{"compound": "Ba2ZnSb2", "space_group": "Ibam", "system": "substitutional La impurity at the Ba site, defect formation energy minimized over growth conditions", "method": "r2SCAN+rVV10 with HSE06 band edges", "defect formation enthalpy with the Fermi energy at midgap [eV]": 0.47}
{"compound": "TlUO3Cl", "space_group": "P21/m", "method": "r2SCAN+rVV10", "hole effective mass along b [m0]": 3.1, "mh* at 10° from [10−1] [m0]": 3.4, "mh* at 2° from [101] [m0]": 12}
{"compound": "Ti3NiAl2C", "space_group": "Fd-3m", "method": "PBEsol+DMFT at 600 K with a fixed double counting", "percentage of magnetic-ion-derived states at the poorer edge of the DMFT gap Eg, reported as 0 if Eg is zero or set by a wide band [%]": 0.00}
{"compound": "Mn2SnS4", "space_group": "Cmmm", "system": "strained +1.5% in shear between [010] and [100]", "method": "PBEsol", "min. optical phonon freq. at Γ (imag. as negative) [cm^-1]": 69.58}
{"compound": "Ag3RhCl6", "space_group": "P21/c", "method": "r2SCAN shifted to the HSE06 gap", "computed onset energy in excess of the band gap Eg [eV]": 0.34, "energy at which direct absorption first reaches 10 per micrometre [eV]": 2.97, "α at 589 nm (direct transitions only) [per μm]": 0.00, "ideal solar conversion efficiency of a 0.5 micron thick PV cell without phonon-assisted absorption [%]": 5.9}
{"compound": "La2FeAlO6", "space_group": "I4/m", "system": "(100) surface, 5.4 Å film", "method": "SOGGA", "remark": "not the ground state", "maximum local spin moment [μB]": 3.838}
{"compound": "CuOF", "space_group": "C2/m", "method": "HSE12s", "magnetic moment [μB per atom]": 0.3}
{"compound": "KZr(HPO4)(PO4)", "space_group": "P2/c", "system": "vacancy on the O sublattice, 4g (0.25, 0.29, 0.21)", "method": "DD-RSH-CAM", "remark": "further charges may be stable", "(2+/0) level relative to the valence band maximum [eV]": 5.20, "(2+/0) level's depth below the conduction band minimum [eV]": 3.90}
{"compound": "ordered Rb0.5Li0.5GaS2", "space_group": "I-4", "system": "+3% biaxial strain in (100), no Poisson relaxation", "method": "PBEsol", "min. optical phonon freq. at Γ (imag. as negative) [cm^-1]": -44.68}
{"compound": "Hf2Ti4In3(100) slab", "space_group": "C2/m", "system": "13.8 Å thick", "method": "r2SCAN", "average nearest-neighbor distance ⟨dNN⟩ [Å]": 2.882, "separation of the film's two opposite outermost atomic planes [Å]": 12.34, "shortest interatomic distance [Å]": 2.788}
{"compound": "Nb3W2Mo2", "space_group": "R-3m", "method": "r2SCAN", "electronic density of states at the Fermi level N(EF) [per eV per atom]": 0.47}
{"compound": "Li4BiGaO6", "space_group": "C2", "method": "r2SCAN", "EFG tensor eigenvalue Vzz for Bi [×10²¹ V/m²]": 7.90, "electric field gradient asymmetry η at the bismuth nucleus": 0.75, "magnitude of CQ(Bi) [MHz]": 80.6, "highest NQR transition frequency for Bi [MHz]": 12.8, "EFG tensor eigenvalue Vzz for Ga [×10²¹ V/m²]": 0.64, "electric field gradient asymmetry η at the gallium nucleus": 0.80}